DFT results

Within r2SCAN shifted to the HSE06 gap, RbPO3 (P21/c, monoclinic) is found to have a n_∞ of 1.50, an ion-clamped dielectric constant of 2.26, a n at 589 nm of 1.51, a long-wavelength birefringence of 0.028, a birefringence at a wavelength of 589 nm of 0.029 and an Abbe's number of 82. LiCdInO3 (P21/m) was studied in r2SCAN shifted to the HSE06 gap, where its n_∞ equals 2.01, its ion-clamped dielectric constant equals 4.05, its n at 589 nm equals 2.08, its long-wavelength birefringence equals 0.035, its birefringence at a wavelength of 589 nm equals 0.034 and its absorption threshold for vertical transitions at α = 1 μm⁻¹ equals 2.92 eV.